Calculated properties

Compound	Symmetry	System	Method	Remark	Result
YAlF6	Fm-3m	O on F's site	r2SCAN with HSE06 band edges	-	zero-phonon line for electron capture in charge state 0 4.79 eV; reorganisation energy λ for electron capture by a centre of charge 0 1.94 eV; mean phonon energy of the q → q − 1 electron-capture transition with q = 0 56 meV; lower bound on the electron–phonon coupling strength (Huang–Rhys S) for electron capture at defect charge 0 34.6; classical barrier for nonradiative electron capture in the 0 charge state 1.05 eV; photoluminescence peak energy for radiative recombination of a conduction-band electron with the defect in charge state 0 2.85 eV
ICl3	P21/c	S on Cl's site, site 4e at 0.29 0.08 0.32	r2SCAN+rVV10 with HSE06 band edges	-	zero-phonon line for electron capture in charge state 0 1.24 eV; reorganisation energy λ for electron capture by a centre of charge 0 0.76 eV; mean phonon energy of the q → q − 1 electron-capture transition with q = 0 26 meV; lower bound on the electron–phonon coupling strength (Huang–Rhys S) for electron capture at defect charge 0 29.5; classical barrier for nonradiative electron capture in the 0 charge state 0.08 eV
tetragonal perovskite barium titanate	-	titanium self-interstitial	HSE06	By its imaginary polar vibration the perfect crystal would distort at 0 K, and these numbers are for the undistorted form	ZPL energy for hole capture by the +3 charge state 2.17 eV; relaxation energy for hole capture in charge state +3 1.04 eV; mean energy of the phonons coupled to hole capture by a centre of charge +3 58 meV; classical hole capture barrier (q = +3) 0.31 eV; emission peak energy for radiative hole capture in charge state +3 1.13 eV; emission FWHM at 300 K for hole capture in charge state +3 0.64 eV
Sr5Ga6O14	P2_1/c	gallium-on-strontium antisite, Wyckoff 4e, x = 0.16, y = 0.09, z = 0.47	r2SCAN with HSE06 band edges	-	ZPL energy for hole capture by the 0 charge state 2.96 eV; relaxation energy for hole capture in charge state 0 1.45 eV; mean energy of the phonons coupled to hole capture by a centre of charge 0 47 meV; emission FWHM at 300 K for hole capture in charge state 0 0.72 eV
β-silicon nitride	-	manganese in an interstitial position	HSE06	-	zero-phonon line for electron capture in charge state +2 2.93 eV; reorganisation energy λ for electron capture by a centre of charge +2 0.57 eV; mean phonon energy of the q → q − 1 electron-capture transition with q = +2 89 meV; lower bound on the electron–phonon coupling strength (Huang–Rhys S) for electron capture at defect charge +2 6.4; classical barrier for nonradiative electron capture in the +2 charge state 2.45 eV; photoluminescence peak energy for radiative recombination of a conduction-band electron with the defect in charge state +2 2.36 eV
Mg2GeSiN4	Pmn2_1	manganese replacing magnesium	r2SCAN with HSE06 band edges	-	zero-phonon line for electron capture in charge state +1 2.63 eV; reorganisation energy λ for electron capture by a centre of charge +1 0.67 eV; mean phonon energy of the q → q − 1 electron-capture transition with q = +1 82 meV; lower bound on the electron–phonon coupling strength (Huang–Rhys S) for electron capture at defect charge +1 8.2; photoluminescence peak energy for radiative recombination of a conduction-band electron with the defect in charge state +1 1.95 eV
Y2(CN2)3	R-3c	interstitial Cu	r2SCAN with HSE06 band edges	further charges may be stable	ZPL energy for hole capture by the -1 charge state 3.43 eV; relaxation energy for hole capture in charge state -1 1.22 eV; mean energy of the phonons coupled to hole capture by a centre of charge -1 47 meV; lower-bound estimate of the Huang–Rhys parameter S for hole trapping in charge state -1 25.8; classical hole capture barrier (q = -1) 1.01 eV; emission peak energy for radiative hole capture in charge state -1 2.22 eV
silver selenite	P2_1/c	vacancy on the silver sublattice, Wyckoff 4e, x = 0.22, y = 0.75, z = 0.1	r2SCAN with HSE06 band edges	further charges may be stable	zero-phonon line for electron capture in charge state 0 2.51 eV; reorganisation energy λ for electron capture by a centre of charge 0 0.68 eV; mean phonon energy of the q → q − 1 electron-capture transition with q = 0 44 meV; lower bound on the electron–phonon coupling strength (Huang–Rhys S) for electron capture at defect charge 0 15.4; classical barrier for nonradiative electron capture in the 0 charge state 1.23 eV; photoluminescence peak energy for radiative recombination of a conduction-band electron with the defect in charge state 0 1.83 eV
titanium orthosilicate	F-43m	aluminum replacing titanium	r2SCAN with HSE06 band edges	further charges may be stable	zero-phonon line for electron capture in charge state 0 3.73 eV; reorganisation energy λ for electron capture by a centre of charge 0 1.23 eV; mean phonon energy of the q → q − 1 electron-capture transition with q = 0 92 meV; lower bound on the electron–phonon coupling strength (Huang–Rhys S) for electron capture at defect charge 0 13.3; classical barrier for nonradiative electron capture in the 0 charge state 1.27 eV; photoluminescence peak energy for radiative recombination of a conduction-band electron with the defect in charge state 0 2.50 eV
gold(III) oxide	Fdd2	carbon replacing oxygen, Wyckoff site 16b, x = 0.02, y = 0.33, z = 0.13	r2SCAN with HSE06 band edges	further charges may be stable	ZPL energy for hole capture by the -1 charge state 2.07 eV; relaxation energy for hole capture in charge state -1 0.21 eV; mean energy of the phonons coupled to hole capture by a centre of charge -1 59 meV; lower-bound estimate of the Huang–Rhys parameter S for hole trapping in charge state -1 3.6; classical hole capture barrier (q = -1) 4.07 eV; emission peak energy for radiative hole capture in charge state -1 1.86 eV
wurtzite ZnTe	P63mc	Ho on Zn's site	r2SCAN+rVV10 with HSE06 band edges	-	ZPL energy for hole capture by the -3 charge state 2.10 eV; relaxation energy for hole capture in charge state -3 0.43 eV; mean energy of the phonons coupled to hole capture by a centre of charge -3 14 meV; lower-bound estimate of the Huang–Rhys parameter S for hole trapping in charge state -3 31.9; classical hole capture barrier (q = -3) 1.61 eV; emission peak energy for radiative hole capture in charge state -3 1.66 eV
Cu3PSe2S2	Pmn2_1	hydrogen in an interstitial position	r2SCAN with HSE06 band edges	-	ZPL energy for hole capture by the 0 charge state 1.02 eV; relaxation energy for hole capture in charge state 0 0.31 eV; mean energy of the phonons coupled to hole capture by a centre of charge 0 21 meV; lower-bound estimate of the Huang–Rhys parameter S for hole trapping in charge state 0 15.0; classical hole capture barrier (q = 0) 0.40 eV; emission peak energy for radiative hole capture in charge state 0 0.71 eV
Ba3InSe4Br	I4/mcm	K on Ba's site, site 8h at 0.15 0.65 0	r2SCAN+rVV10 with HSE06 band edges	further charges may be stable	zero-phonon line for electron capture in charge state 0 2.49 eV; reorganisation energy λ for electron capture by a centre of charge 0 0.95 eV; mean phonon energy of the q → q − 1 electron-capture transition with q = 0 16 meV; lower bound on the electron–phonon coupling strength (Huang–Rhys S) for electron capture at defect charge 0 57.3; classical barrier for nonradiative electron capture in the 0 charge state 0.63 eV; photoluminescence peak energy for radiative recombination of a conduction-band electron with the defect in charge state 0 1.55 eV
TbPO4	I41/amd	S on O's site	r2SCAN with HSE06 band edges	further charges may be stable	zero-phonon line for electron capture in charge state +2 6.34 eV; reorganisation energy λ for electron capture by a centre of charge +2 2.96 eV; mean phonon energy of the q → q − 1 electron-capture transition with q = +2 67 meV; lower bound on the electron–phonon coupling strength (Huang–Rhys S) for electron capture at defect charge +2 44.2; classical barrier for nonradiative electron capture in the +2 charge state 0.97 eV; photoluminescence peak energy for radiative recombination of a conduction-band electron with the defect in charge state +2 3.38 eV
C9H5CrNO4	P21/c	H vacancy, site 4e at 0.47 0.16 0.99	r2SCAN+rVV10 with HSE06 band edges	-	zero-phonon line for electron capture in charge state +1 2.01 eV; reorganisation energy λ for electron capture by a centre of charge +1 0.55 eV; mean phonon energy of the q → q − 1 electron-capture transition with q = +1 109 meV; lower bound on the electron–phonon coupling strength (Huang–Rhys S) for electron capture at defect charge +1 5.1; classical barrier for nonradiative electron capture in the +1 charge state 0.96 eV; photoluminescence peak energy for radiative recombination of a conduction-band electron with the defect in charge state +1 1.46 eV
barium tetragermanate	P321	vacancy on the oxygen sublattice, 6g (0.25, 0.51, 0.33)	r2SCAN with HSE06 band edges	further charges may be stable	zero-phonon line for electron capture in charge state +1 2.73 eV; reorganisation energy λ for electron capture by a centre of charge +1 1.60 eV; mean phonon energy of the q → q − 1 electron-capture transition with q = +1 49 meV; lower bound on the electron–phonon coupling strength (Huang–Rhys S) for electron capture at defect charge +1 32.7; classical barrier for nonradiative electron capture in the +1 charge state 0.20 eV; photoluminescence peak energy for radiative recombination of a conduction-band electron with the defect in charge state +1 1.13 eV
C9H7NO4Zn	C2/c	chlorine replacing oxygen, Wyckoff site 8f, x = 0.06, y = 0.1, z = 0.57	r2SCAN+rVV10 with HSE06 band edges	further charges may be stable	ZPL energy for hole capture by the 0 charge state 2.83 eV; relaxation energy for hole capture in charge state 0 0.57 eV; mean energy of the phonons coupled to hole capture by a centre of charge 0 116 meV; classical hole capture barrier (q = 0) 2.23 eV; emission peak energy for radiative hole capture in charge state 0 2.26 eV; emission FWHM at 300 K for hole capture in charge state 0 0.61 eV
germanium diselenide	Fdd2	bromine replacing selenium, Wyckoff site 16b, x = 0.09, y = 0.23, z = 0.09	r2SCAN+rVV10 with HSE06 band edges	-	ZPL energy for hole capture by the 0 charge state 1.31 eV; relaxation energy for hole capture in charge state 0 0.77 eV; mean energy of the phonons coupled to hole capture by a centre of charge 0 12 meV; lower-bound estimate of the Huang–Rhys parameter S for hole trapping in charge state 0 66.0; classical hole capture barrier (q = 0) 0.09 eV; emission peak energy for radiative hole capture in charge state 0 0.53 eV
kesterite-type Ag2ZnGeSe4	-	antimony replacing germanium	r2SCAN with HSE06 band edges	-	ZPL energy for hole capture by the 0 charge state 0.81 eV; relaxation energy for hole capture in charge state 0 0.26 eV; mean energy of the phonons coupled to hole capture by a centre of charge 0 19 meV; lower-bound estimate of the Huang–Rhys parameter S for hole trapping in charge state 0 13.7; classical hole capture barrier (q = 0) 0.28 eV; emission peak energy for radiative hole capture in charge state 0 0.54 eV
Ca5ZnO6	C2/m	zinc self-interstitial	r2SCAN with HSE06 band edges	further charges may be stable	ZPL energy for hole capture by the +1 charge state 3.50 eV; relaxation energy for hole capture in charge state +1 1.25 eV; mean energy of the phonons coupled to hole capture by a centre of charge +1 60 meV; lower-bound estimate of the Huang–Rhys parameter S for hole trapping in charge state +1 20.7; emission peak energy for radiative hole capture in charge state +1 2.25 eV
Na4AgF5	Immm	vacancy on the silver sublattice	r2SCAN with HSE06 band edges	further charges may be stable; Its formation energy is below zero at every Fermi level, so either the crystal takes up this defect in bulk, or a competing phase that would limit it isn't listed	zero-phonon line for electron capture in charge state 0 1.72 eV; reorganisation energy λ for electron capture by a centre of charge 0 1.68 eV; mean phonon energy of the q → q − 1 electron-capture transition with q = 0 46 meV; lower bound on the electron–phonon coupling strength (Huang–Rhys S) for electron capture at defect charge 0 36.7; classical barrier for nonradiative electron capture in the 0 charge state 0.00 eV
tetragonal arsenic pentoxide	-	copper in an interstitial position	r2SCAN with HSE06 band edges	further charges may be stable	zero-phonon line for electron capture in charge state +2 2.13 eV; reorganisation energy λ for electron capture by a centre of charge +2 0.72 eV; mean phonon energy of the q → q − 1 electron-capture transition with q = +2 65 meV; lower bound on the electron–phonon coupling strength (Huang–Rhys S) for electron capture at defect charge +2 11.1; classical barrier for nonradiative electron capture in the +2 charge state 0.69 eV; photoluminescence peak energy for radiative recombination of a conduction-band electron with the defect in charge state +2 1.41 eV
brannerite-type zinc metavanadate	-	hydrogen in an interstitial position	HSE06	-	ZPL energy for hole capture by the 0 charge state 2.14 eV; relaxation energy for hole capture in charge state 0 0.89 eV; emission peak energy for radiative hole capture in charge state 0 1.25 eV; emission FWHM at 300 K for hole capture in charge state 0 0.68 eV
CdZnGe2P4	I-4	oxygen replacing phosphorus	r2SCAN with HSE06 band edges	-	ZPL energy for hole capture by the -1 charge state 0.93 eV; relaxation energy for hole capture in charge state -1 0.27 eV; mean energy of the phonons coupled to hole capture by a centre of charge -1 26 meV; lower-bound estimate of the Huang–Rhys parameter S for hole trapping in charge state -1 10.4; classical hole capture barrier (q = -1) 0.41 eV; emission peak energy for radiative hole capture in charge state -1 0.66 eV
Sr4Hf3SnO12	P-1	lithium replacing strontium, on the 2i (0.01, 0.52, 0.25) site	r2SCAN with HSE06 band edges	-	zero-phonon line for electron capture in charge state 0 4.98 eV; reorganisation energy λ for electron capture by a centre of charge 0 1.12 eV; mean phonon energy of the q → q − 1 electron-capture transition with q = 0 50 meV; lower bound on the electron–phonon coupling strength (Huang–Rhys S) for electron capture at defect charge 0 22.3; classical barrier for nonradiative electron capture in the 0 charge state 3.30 eV; photoluminescence peak energy for radiative recombination of a conduction-band electron with the defect in charge state 0 3.85 eV
ordered Mg0.5Cd0.5Se	P3m1	lithium replacing cadmium	r2SCAN+rVV10 with HSE06 band edges	-	zero-phonon line for electron capture in charge state 0 1.94 eV; reorganisation energy λ for electron capture by a centre of charge 0 0.58 eV; mean phonon energy of the q → q − 1 electron-capture transition with q = 0 28 meV; lower bound on the electron–phonon coupling strength (Huang–Rhys S) for electron capture at defect charge 0 20.6; classical barrier for nonradiative electron capture in the 0 charge state 0.80 eV; photoluminescence peak energy for radiative recombination of a conduction-band electron with the defect in charge state 0 1.36 eV
Sr2Hf3O8	C2/m	hafnium self-interstitial	r2SCAN with HSE06 band edges	-	ZPL energy for hole capture by the +3 charge state 4.10 eV; relaxation energy for hole capture in charge state +3 1.07 eV; emission peak energy for radiative hole capture in charge state +3 3.03 eV; emission FWHM at 300 K for hole capture in charge state +3 0.69 eV
Rb6InP3S14	C2/c	S vacancy, site 8f at 0.04 0.48 0.13	r2SCAN+rVV10 with HSE06 band edges	From another starting structure this defect rearranged the whole cell, so a lower form exists, its energies are upper limits, and its levels may be wrong	ZPL energy for hole capture by the -1 charge state 2.58 eV; relaxation energy for hole capture in charge state -1 0.91 eV; mean energy of the phonons coupled to hole capture by a centre of charge -1 24 meV; lower-bound estimate of the Huang–Rhys parameter S for hole trapping in charge state -1 38.0; classical hole capture barrier (q = -1) 0.76 eV; emission peak energy for radiative hole capture in charge state -1 1.67 eV
Pt2SnS6	C2/m	vacancy on the platinum sublattice	r2SCAN+rVV10 with HSE06 band edges	-	zero-phonon line for electron capture in charge state +1 1.08 eV; reorganisation energy λ for electron capture by a centre of charge +1 0.33 eV; photoluminescence peak energy for radiative recombination of a conduction-band electron with the defect in charge state +1 0.75 eV; emission linewidth at 300 K for electron capture by the +1 charge state 0.32 eV
rhombohedral aluminum carbide	-	carbon self-interstitial	r2SCAN with HSE06 band edges	-	zero-phonon line for electron capture in charge state +1 1.24 eV; reorganisation energy λ for electron capture by a centre of charge +1 0.48 eV; mean phonon energy of the q → q − 1 electron-capture transition with q = +1 106 meV; lower bound on the electron–phonon coupling strength (Huang–Rhys S) for electron capture at defect charge +1 4.5; classical barrier for nonradiative electron capture in the +1 charge state 0.30 eV; photoluminescence peak energy for radiative recombination of a conduction-band electron with the defect in charge state +1 0.76 eV
BaBiSbO6	P-31c	nitrogen replacing oxygen	r2SCAN with HSE06 band edges	-	ZPL energy for hole capture by the -1 charge state 2.41 eV; relaxation energy for hole capture in charge state -1 0.70 eV; mean energy of the phonons coupled to hole capture by a centre of charge -1 40 meV; lower-bound estimate of the Huang–Rhys parameter S for hole trapping in charge state -1 17.3; classical hole capture barrier (q = -1) 1.04 eV; emission peak energy for radiative hole capture in charge state -1 1.71 eV
Ba3In2P4	C2/c	P vacancy, site 8f at 0.16 0.09 0.57	r2SCAN+rVV10 with HSE06 band edges	-	ZPL energy for hole capture by the 0 charge state 0.94 eV; relaxation energy for hole capture in charge state 0 0.35 eV; mean energy of the phonons coupled to hole capture by a centre of charge 0 22 meV; lower-bound estimate of the Huang–Rhys parameter S for hole trapping in charge state 0 16.1; classical hole capture barrier (q = 0) 0.25 eV; emission peak energy for radiative hole capture in charge state 0 0.59 eV